Calculations on C14H16AlNS2 (space group P-1) with r2SCAN+rVV10 shifted to the HSE06 gap yield a refractive index at 589 nm (at 41° from a) of 1.63, a refractive index at 589 nm (at 48° from b) of 1.94 and a refractive index at 589 nm (at 22° from c) of 2.23. Calculations on CuVO4 (space group Imma) with r2SCAN yield a density of 4.55 g/cm³, an energy above competing phases of 95 meV/atom and a cohesive energy of 4.96 eV/atom. With r2SCAN, we obtain for B2 Ir1 Rh1 Y1 (space group I-4m2) a plasma frequency of 5.05 eV, a rms Fermi velocity of 7.43 ×10⁵ m/s, a resistivity times mean free path of 14.8 ×10⁻¹⁶ Ω m², a lowest plasma frequency of 4.49 eV, a highest plasma frequency of 6.01 eV and a resistivity times mean free path along best axis of 10.9 ×10⁻¹⁶ Ω m². With r2SCAN with HSE06 band edges, we obtain for a S vacancy in 4H-ZnS (Wyckoff position 2b at (1/3, 2/3, 0.44)) a transition level above valence band (+2/0) of 1.60 eV, a transition level below conduction band (+2/0) of 1.80 eV, a transition level above valence band (0/-1) of 3.00 eV, a transition level below conduction band (0/-1) of 0.40 eV, a transition level above valence band (-1/-2) of 3.05 eV and a transition level below conduction band (-1/-2) of 0.36 eV.